Calculated properties

## SrLa2Cu (space group P4mm, tetragonal), on the lattice of SrLa2Ag
PBEsol results
ρ0λ within the basal plane: 15.99 10⁻¹⁶ Ω m²
c-axis resistivity–mean free path product: 27.64 10⁻¹⁶ Ω m²

## TiZnAl2 (space group I4/mmm, tetragonal)
BEEF-vdW results
ρ0λ within the basal plane: 9.644 10⁻¹⁶ Ω m²
c-axis resistivity–mean free path product: 9.381 10⁻¹⁶ Ω m²